| Crystal | Space group | Theory | N$_{v}$ at room temperature [per cm³] | VB1–VB2 splitting in the spin channel of the VBM [eV] | Absolute VBM↑–VBM↓ separation [eV] |
|---|---|---|---|---|---|
| EuSn3I8 | R-3m | r²SCAN+rVV10 | 3.6e+20 | 0.00 | 1.67 |
| Na4PrPu3S8 | R-3m | r²SCAN | 1.7e+21 | 0.00 | 1.69 |
| KVCl$_{4}$ | I-4 | r²SCAN+U+rVV10 | 4.6e+20 | 0.08 | 1.63 |
| RbHg2RuBr8 | P-1 | r²SCAN+rVV10 | 2.4e+20 | 0.25 | 0.26 |
| NH$_{4}$Ni(HCO$_{2}$)Cl$_{2}$ | C2/c | r²SCAN+U+rVV10 | 5.2e+19 | 0.22 | 0.90 |
| Na3CrNp2N6 | C2/m | r²SCAN | 6.7e+19 | 0.26 | 0.55 |
| rruffite (Ca$_{2}$Cu(AsO$_{4}$)$_{2}$·2H$_{2}$O) | - | r²SCAN | 7e+20 | 0.00 | 0.29 |
| Ba$_{4}$YCo$_{3}$O$_{12}$ | Cm | r²SCAN+U | 2.4e+20 | 0.09 | 0.23 |
| Mn(PO$_{4}$)(OH) | P-1 | r²SCAN+U | 1.4e+20 | 0.20 | 0.06 |
| MnFe(BO$_{3}$)$_{2}$ | P-1 | r²SCAN+U | 2.2e+19 | 0.75 | 0.56 |
| Cs$_{2}$WBrF$_{6}$ | C2/m | r²SCAN+U | 6.6e+20 | 0.05 | 0.14 |
| monoclinic CsMoBr6 | C2/c, monoclinic | r²SCAN+U+rVV10 | 6.9e+19 | 0.03 | 0.24 |
| Rb2La2PuO6 | C2/m | r²SCAN | 1.7e+21 | 0.00 | 1.69 |
| Pb$_{3}$EuI$_{8}$ | R-3m | r²SCAN+rVV10 | 4.1e+20 | 0.00 | 2.22 |
| MnGaTeO$_{6}$ | C2/c | r²SCAN+U | 4.2e+19 | 0.21 | 0.36 |
| K$_{3}$CeU$_{2}$Se$_{6}$ | C2/m | r²SCAN+rVV10 | 4.2e+20 | 0.00 | 2.19 |
| NiPdF$_{5}$ | P-1 | r²SCAN+U | 2.4e+20 | 0.53 | 0.13 |
| BaFeSi$_{4}$O$_{10}$ | P4/nmm | r²SCAN+U | 9.7e+20 | 0.00 | 0.22 |
| Mg$_{2}$InMoO$_{6}$ | P1 | r²SCAN+U | 7.7e+20 | 1.49 | 1.50 |
| K$_{2}$UPuN$_{4}$ | P2/m | r²SCAN | 1.9e+20 | 0.04 | 0.70 |
| ZnCr$_{3}$O(PO$_{4}$)$_{3}$ | P2$_{1}$/m | r²SCAN+U | 4.9e+20 | 0.32 | 0.32 |
| VH$_{2}$Cl$_{6}$ | C2 | r²SCAN+U+rVV10 | 3.8e+20 | 0.00 | 1.64 |
| α-(O$_{2}$)AuF$_{6}$ | - | r²SCAN+rVV10 | 2.9e+20 | 0.14 | 0.03 |
| RbMnRhCl$_{6}$ | P312 | r²SCAN+U+rVV10 | 8.1e+20 | 0.00 | 0.17 |
| CsNaMnCl$_{6}$ | P312 | r²SCAN+U+rVV10 | 3e+21 | 0.00 | 0.01 |
| CaMn$_{2}$HfO$_{6}$ | R3 | r²SCAN+U | 7.4e+19 | 0.27 | 1.87 |
| Cr2NbV3(PO4)6 | P1 | r²SCAN+U | 7.7e+20 | 0.52 | 0.44 |
| MnMoF$_{5}$ | C2/c | r²SCAN+U | 1.8e+20 | 0.14 | 0.29 |
| AgMnPuO$_{6}$ | P-31c | r²SCAN | 5e+19 | 0.00 | 0.50 |
| Cs3PdS2 | R-3c | r²SCAN+rVV10 | 3.8e+20 | 0.00 | 0.21 |
| Fe3O2F4 | C2/m | r²SCAN+U | 1.4e+21 | 0.28 | 1.22 |
| Na$_{3}$Ca$_{2}$EuBiSb$_{2}$ | Amm2 | r²SCAN+rVV10 | 3.3e+20 | 0.00 | 0.65 |